First-principles data

Calculations on Rb2Na2HfS4 (rubidium sodium hafnium sulfide) in C222, No. 21 with HISS+SOC yield a volume of the conventional unit cell of 602.6 Å³, a number of atoms in the cell of 18 and a volume per atom of 33.48 Å³.
Calculations on AgBiF4 (silver bismuth fluoride) in I41/amd, No. 141 with PBEsol+D3 yield a unit-cell volume of 359.9 Å³ and a number of atoms in the cell of 24.
Calculations on ScIn5S4 in P3m1 with r2SCAN+rVV10 yield a unit-cell volume (Z = 1) of 250.2 Å³.
With r2SCAN+rVV10, we obtain for Li6WN4 (lithium tungsten nitride) in P42/nmc, No. 137 a volume of the conventional unit cell of 214.3 Å³, a number of atoms in the cell of 22 and a volume per atom of 9.740 Å³.
Calculations on SnHgZnGeP4 in I-4, No. 82 with AM05 yield a unit cell volume of 359.0 Å³, a number of formula units Z of 2 and a volume per atom of 22.44 Å³.
Calculations on Zr4Al in I4/m with EAM (force field) yield a volume of the conventional unit cell (Z = 2) of 225.7 Å³.
Calculations on Sr2PdAs (strontium palladium arsenide) in Fm-3m, No. 225 with r2SCAN yield a unit cell volume of 418.2 Å³ and a number of formula units Z of 4.
Calculations on Ca6Sn13Te20 in P4/mmm with r2SCAN+rVV10 yield a unit cell volume (Z = 1) of 1258 Å³ and a volume per atom of 32.25 Å³.
With WC, we obtain for intermetallic MnCo2 in P-3m1, No. 164 a unit-cell volume (3 atoms) of 30.21 Å³.
Calculations on Nb7Cu in P4/mmm with r2SCAN+SOC yield a unit cell volume (Z = 1) of 138.8 Å³ and a volume per atom of 17.34 Å³.
With LAK, we obtain for MgCdS2 (magnesium cadmium sulfide) in P3m1, No. 156 a unit cell volume of 98.58 Å³, a number of formula units Z of 1 and a volume per atom of 24.64 Å³.
With EAM (force field), we obtain for Pt2Au in Immm a volume of the conventional unit cell of 93.52 Å³ and a number of atoms in the cell of 6.
Calculations on K2ScRuO6 (potassium scandium ruthenium oxide) in Fm-3m, No. 225 with PBEsol yield a cell volume (40 atoms) of 499.3 Å³.
Calculations on Pt2Ge (platinum germanide) in P63/mmc, No. 194 with LDA (remark: doubtful: it relaxed to a cell whose proportions differ from the given one's by over 8%) yield a unit cell volume of 89.69 Å³ and a number of formula units Z of 2.
With PET-OMat-S (machine-learned potential), we obtain for Ga2BP2As in I-4m2 a cell volume V (Z = 2) of 219.5 Å³.
Calculations on C7H8Te in P21 with PET-OMat-S+D3(BJ) (machine-learned potential) (remark: doubtful: it relaxed to a cell whose proportions differ from the given one's by over 8%) yield a volume of the unit cell (Z = 2) of 350.2 Å³ and a volume per atom of 10.95 Å³.
Calculations on K2SnBr6 (potassium tin bromide) in P-31m, No. 162 with r2SCAN+rVV10 yield a unit cell volume of 319.1 Å³ and a number of formula units Z of 1.
With rev-vdW-DF2, we obtain for SnGeS2 in Pmn21, No. 31 a cell volume V of 181.4 Å³, a number of formula units Z of 2 and a volume per atom of 22.68 Å³.
With LDA, we obtain for ScGaPAs in R3m a unit cell volume (hexagonal axes, 12 atoms) of 282.9 Å³.
With TM, we obtain for BeCu2Br4 (beryllium copper bromide) in I-42m, No. 121 a conventional cell volume of 319.5 Å³ and a number of atoms in the cell of 14.
With PBE, we obtain for Pb2HfTiO6 (lead hafnium titanium oxide) in P4mm, No. 99 a unit cell volume of 139.0 Å³ and a number of atoms in the cell of 10.
Calculations on CsNa2TaS4 in I-42m with HSE06 yield a unit cell volume (16 atoms) of 480.4 Å³.
Calculations on RuIrAg3Al5 in Cm with HSE06 yield a cell volume of 335.8 Å³ and a number of atoms in the cell of 20.
With r2SCAN, we obtain for CdCl2 (cadmium chloride) in Fdd2, No. 43 a unit-cell volume (Z = 8) of 721.9 Å³ and a volume per atom of 30.08 Å³.
With PBEsol, we obtain for RuNbN in P3m1 a unit-cell volume (Z = 1) of 37.50 Å³.
Calculations on LaInGe (lanthanum indium germanide) in P63/mmc, No. 194 with r2SCAN yield a unit cell volume (6 atoms) of 158.2 Å³ and a volume per atom of 26.36 Å³.
Calculations on EuCrO4 in I41/amd with r2SCAN yield a unit cell volume (Z = 4) of 342.1 Å³.
With GFN1-xTB (tight binding), we obtain for Nb2W2S5Se3 in P3m1 a volume of the unit cell (12 atoms) of 207.9 Å³.
With PBE, we obtain for LuTaO4 (lutetium tantalum oxide) in P-4m2, No. 115 a unit cell volume of 69.00 Å³ and a number of atoms in the cell of 6.
With PET-OMat-S (machine-learned potential), we obtain for RuNiGe4 (ruthenium nickel germanide) in R-3m, No. 166 a volume of the conventional unit cell (hexagonal axes, Z = 3) of 298.2 Å³.
Calculations on MgHgSe2 (magnesium mercury selenide) in P-4m2, No. 115 with PBEsol yield a cell volume V of 110.0 Å³, a number of formula units Z of 1 and a volume per atom of 27.51 Å³.
Calculations on NaAgN2O4 in Fdd2, No. 43 with r2SCAN yield a volume of the conventional unit cell (Z = 8) of 878.7 Å³ and a volume per atom of 13.73 Å³.